Simulation summary

rVV10 predicts that orthorhombic BaMg₂AuAg [Fmm2] has a unit cell volume of 528.4 Å³ and a number of atoms in the cell of 20. r²SCAN gives Ca2ScIn3O8 [Cm] a unit-cell volume of 348.5 Å³, a number of atoms in the cell of 28 and a volume per atom of 12.45 Å³. SevenNet-0 (machine-learned potential) predicts that rhombohedral ZnCdSn₂O₆ [R3] has a unit cell volume (hexagonal axes) of 381.7 Å³ and a number of formula units Z of 3. r²SCAN+rVV10 predicts that monoclinic PtF₅ (platinum pentafluoride) [C2/c] has a unit cell volume (Z = 4) of 299.0 Å³. r²SCAN predicts that HoMn2Si2 [I4/mmm] has a unit-cell volume of 156.0 Å³ and a number of formula units Z of 2. PET-OMat-S (machine-learned potential) gives trigonal Pb₂SnSTe₂ [P3m1] a unit cell volume of 190.6 Å³ and a number of formula units Z of 1. r²SCAN gives CaPdCuAs2 [I-4m2] a cell volume V of 182.7 Å³ and a number of atoms in the cell of 10. PET-OMAD-S (machine-learned potential) predicts that rhombohedral La₅C [R3̄m] has a unit cell volume (hexagonal axes, 18 atoms) of 549.2 Å³ and a volume per atom of 30.51 Å³. HSE06 predicts that K4PtO2 [R-3m] has a cell volume (hexagonal axes) of 452.6 Å³ and a number of formula units Z of 3. r²SCAN gives tetragonal Dy₅Tl₃ [I4/mcm] a unit cell volume (Z = 4) of 916.2 Å³. r²SCAN+U gives monoclinic BeMn₂F₆ [C2/c] a conventional cell volume of 429.1 Å³ and a number of atoms in the cell of 36. r²SCAN predicts that tetragonal HfTiN₂S [I4mm] has a unit cell volume of 183.1 Å³ and a number of atoms in the cell of 10. r²SCAN predicts that tetragonal CrTaF₆ [I4/mmm] has a cell volume of 275.2 Å³, a number of atoms in the cell of 16 and a volume per atom of 17.20 Å³. GGA-PBE predicts that hexagonal Sn₃As₄ [P6₃/m] has a conventional cell volume (14 atoms) of 471.3 Å³. r²SCAN+SOC gives monoclinic ordered ZnGeP₁.₅As₀.₅ [C2] a cell volume V of 328.2 Å³ and a number of atoms in the cell of 16. r²SCAN predicts that trigonal Sc₆Hf₃C₈ [P3̄1m] has a cell volume of 231.9 Å³ and a number of atoms in the cell of 17. r²SCAN predicts that La4Co3 [R-3m] has a volume of the conventional unit cell (hexagonal axes) of 526.9 Å³ and a number of atoms in the cell of 21. PET-OMat-S (machine-learned potential) gives rhombohedral TeS₃ [R3̄c] a unit cell volume (hexagonal axes) of 526.5 Å³ and a number of formula units Z of 6. PBE+D3 gives rhombohedral BiSbTe₃ [R3m] a unit cell volume (hexagonal axes) of 507.9 Å³, a number of formula units Z of 3 and a volume per atom of 33.86 Å³. r²SCAN+rVV10 predicts that rhombohedral Cu₂HgSe₃ [R3m] has a volume of the unit cell (hexagonal axes, 18 atoms) of 405.9 Å³. r²SCAN predicts that monoclinic Cd₃Ta₂O₈ [C2/c] has a volume of the unit cell of 718.6 Å³ and a number of atoms in the cell of 52. r²SCAN+rVV10 gives orthorhombic C₆H₅AgN₂O₂S [P2₁2₁2₁] a volume of the conventional unit cell of 708.6 Å³ and a number of atoms in the cell of 68. SevenNet-0 (machine-learned potential) gives tetragonal ScMn₂AlAs [I4mm] a unit cell volume of 157.7 Å³, a number of formula units Z of 2 and a volume per atom of 15.77 Å³. MACE-MPA-0 (machine-learned potential) gives tetragonal BaCa₂LaIr [P4/mmm] a volume of the unit cell of 191.0 Å³ and a number of atoms in the cell of 5.